Simulation summary

[HSE06 hybrid DFT] Si0.62Al0.31Y0.07O1.185N0.416 glass (remark: a learned potential made the glass): calculated bandgap energy with band tails included = 4.616 eV
[r2SCAN with HSE06 band edges] Ag3BiO3 (space group I41), interstitial H, in equilibrium with the phases into which the crystal would decompose (remark: further charges may be stable): ΔE_f(q = +1) with the Fermi energy at the VBM = -0.13 eV, ΔE_f(q = -1) with the Fermi energy at the VBM = 3.93 eV